Computed values

[DFT (r2SCAN)] PdCu2Zn4 (I4/mmm): spectral width of the hyperbolic regime = 0.00 eV, average interband ε₂ between 800 and 2500 nm = 40
[DFT (r2SCAN)] BaGaMg2Zn (I4mm): spectral width of the hyperbolic regime = 0.00 eV, average interband ε₂ between 800 and 2500 nm = 28
[DFT (r2SCAN)] Ca3In2Mg (P4/mmm): spectral width of the hyperbolic regime = 0.00 eV, average interband ε₂ between 800 and 2500 nm = 22
[DFT (r2SCAN)] HfZr9Sn2 (P4/mmm): spectral width of the hyperbolic regime = 0.00 eV, average interband ε₂ between 800 and 2500 nm = 54
[DFT (r2SCAN)] AgF6Ra (R-3m): spectral width of the hyperbolic regime = 0.13 eV, average interband ε₂ between 800 and 2500 nm = 0.00
[DFT (r2SCAN)] In4Sn4Sr3 (Immm): spectral width of the hyperbolic regime = 0.00 eV, average interband ε₂ between 800 and 2500 nm = 39
[DFT (r2SCAN)] As3Ca2Ni4Pt (P-4m2): spectral width of the hyperbolic regime = 0.00 eV, average interband ε₂ between 800 and 2500 nm = 26
[DFT (r2SCAN)] Sc6Te3SeS2 (C2/m): spectral width of the hyperbolic regime = 0.11 eV, average interband ε₂ between 800 and 2500 nm = 19
[DFT (r2SCAN)] GaIn3Pt4Sr2 (P-4m2): spectral width of the hyperbolic regime = 0.00 eV, average interband ε₂ between 800 and 2500 nm = 41
[DFT (r2SCAN)] AlPdTi2 (P4/mmm): spectral width of the hyperbolic regime = 0.00 eV, average interband ε₂ between 800 and 2500 nm = 37
[DFT (r2SCAN)] DyPt2In (P63/mmc): spectral width of the hyperbolic regime = 0.00 eV, average interband ε₂ between 800 and 2500 nm = 38
[DFT (r2SCAN)] Ca2Ag6Sn (C2/m): spectral width of the hyperbolic regime = 0.00 eV, average interband ε₂ between 800 and 2500 nm = 43
[DFT (r2SCAN)] HfPd5Zn4 (P4/mmm): spectral width of the hyperbolic regime = 0.00 eV, average interband ε₂ between 800 and 2500 nm = 35
[DFT (r2SCAN)] NbPt5Ti4 (P4/mmm): spectral width of the hyperbolic regime = 0.00 eV, average interband ε₂ between 800 and 2500 nm = 30